First-principles data

crystal  space group  case  theory  result
trigonal KLaPbF6  P3, trigonal  -  PBEsol  lowest zone-centre optic mode frequency (negative when imaginary) 18.02 1/cm; average high-frequency dielectric constant 2.929; orientationally averaged refractive index in the long-wavelength limit 1.711; refractive index difference ne − no 0.038
tetragonal SrHfO3  -  (100) in-plane biaxial strain of +4.5%  r2SCAN  lowest zone-centre optic mode frequency (negative when imaginary) -50.62 1/cm; average high-frequency dielectric constant 4.096; orientationally averaged refractive index in the long-wavelength limit 2.024
Pd3CuO  Pm-3m  -  r2SCAN  lowest zone-centre optic mode frequency (negative when imaginary) 74.22 1/cm
monoclinic PtTa2S4Se2  C2/m, monoclinic  -  r2SCAN+D3(BJ)  lowest zone-centre optic mode frequency (negative when imaginary) 59.87 1/cm
tetragonal Zr4Ta4Se3S  I4mm, tetragonal  same cell size and shape as Ti4Ta4Se3S  rVV10  lowest zone-centre optic mode frequency (negative when imaginary) 75.70 1/cm
CdSnSb2  I-42d  -1.2% biaxial strain in the (100) plane  PBEsol  lowest zone-centre optic mode frequency (negative when imaginary) 28.65 1/cm
tetragonal TiMoRu  P4/nmm, tetragonal  -  SevenNet-l3i5 (machine-learned potential)  lowest zone-centre optic mode frequency (negative when imaginary) 89.43 1/cm
tetragonal Al2TeSe4  I4/m, tetragonal  -3% strain along [110], no Poisson relaxation  r2SCAN  lowest zone-centre optic mode frequency (negative when imaginary) 92.02 1/cm; average high-frequency dielectric constant 7.868; orientationally averaged refractive index in the long-wavelength limit 2.805
trigonal In2GaAl3P6  P31m, trigonal  -  SevenNet-l3i5 (machine-learned potential)  lowest zone-centre optic mode frequency (negative when imaginary) 88.40 1/cm
trigonal ScAlPAs  P3m1, trigonal  -  MACE-MPA-0 (machine-learned potential)  lowest zone-centre optic mode frequency (negative when imaginary) 35.32 1/cm
monoclinic Mg2Cd2Hg2TeS5  C2, monoclinic  +3% strain along [010], no Poisson relaxation  MACE-MPA-0 (machine-learned potential)  lowest zone-centre optic mode frequency (negative when imaginary) 10.36 1/cm
TiMoS2Te2  P-6m2  -  r2SCAN+rVV10  lowest zone-centre optic mode frequency (negative when imaginary) 30.60 1/cm
tetragonal In2Al2PAs3  P-4m2, tetragonal  (110) in-plane biaxial strain of -1%  rev-vdW-DF2  lowest zone-centre optic mode frequency (negative when imaginary) 56.81 1/cm
tetragonal NaRbK2OI2  I4mm, tetragonal  -  PBEsol  lowest zone-centre optic mode frequency (negative when imaginary) 23.41 1/cm
trigonal PdNi2InSb  P3m1, trigonal  -  AM05  lowest zone-centre optic mode frequency (negative when imaginary) 91.16 1/cm
trigonal Sn3S5Se  P31m, trigonal  (0001) in-plane biaxial strain of -0.75%  r2SCAN+D3(BJ)  lowest zone-centre optic mode frequency (negative when imaginary) 70.44 1/cm